Calculated properties

With mBEEF, we obtain for Cs2Rb2OIBr (space group I4mm) (remark: doubtful) a harmonic mean of the directional hole effective masses of 1.682 mₑ.
Calculations on Ca3PClBr2 (space group P4/mmm) with optB88-vdW yield a harmonic mean of the directional hole effective masses of 0.403 mₑ.
Calculations on LaH2Br (space group R-3m) (+1.5% shear strain between [11-20] and [0001]) with r2SCAN+D3(BJ) yield a harmonic mean of the directional hole effective masses of 0.565 mₑ, a strain energy Es of 0.121 meV per atom and a shear stress of 0.139 GPa.
With vdW-DF-C09, we obtain for Na2SiMoN4 (space group I-4) a harmonic mean of the directional hole effective masses of 1.552 mₑ.